Calculated properties

Within r2SCAN, cubic Co-Cu compound CoCu₂ (space group Fm3̄m) (remark: another spin order may be lower) is found to have a net moment per formula unit of 2.12 μB.
NiMoO3 (space group Cmcm) was studied in r2SCAN+U, where its net moment per formula unit equals 0.00 μB.
monoclinic Pb₁₁In₆SnTe₁₂I₆ (space group Cm) was studied in r2SCAN+rVV10, where its net moment per formula unit equals 0.00 μB.
Within rev-vdW-DF2, orthorhombic copper cobalt chloride (CuCoCl₃) (space group Cmc2₁) (remark: another spin order may be lower) is found to have a net moment per formula unit of 3.0 μB.
Within r2SCAN, tetragonal vanadium chromium gallium nitride (V₂Cr₄Ga₃N₃) (space group I4mm) is found to have a net moment per formula unit of 0.00 μB.
Within r2SCAN, Li3MgGa2 (space group C2/m) is found to have a net moment per formula unit of 0.00 μB.
Within r2SCAN, tetragonal rubidium potassium chloride (Rb₉K₂₈Cl₃₇) (space group P4̄m2) is found to have a net moment per formula unit of 0.00 μB.
orthorhombic Mg-Ru-Ga compound MgRuGa (space group Cmcm) was studied in r2SCAN, where its net moment per formula unit equals 0.00 μB.